First-principles data

With the study of doping limits (r²SCAN, against HSE06's band edges), we obtain for Sc4Ga2O9 (P21/c) a p-type doping limit relative to the valence band maximum of 2.20 eV.